Calculated properties

CuSbTeSe in R3m, no. 160; DFT (PBEsol); net moment: 0.00 μB/formula unit
LiNbWO6 in P-421m, no. 113; r2SCAN meta-GGA; total magnetic moment per formula unit: 0.00 μB
LuMg24Al15N32 in P1, no. 1; r²SCANh; net magnetic moment: 0.00 μB per formula unit
NaNi2AlO6 in P312, no. 149; r²SCAN+rVV10; net moment: 0.00 μB/formula unit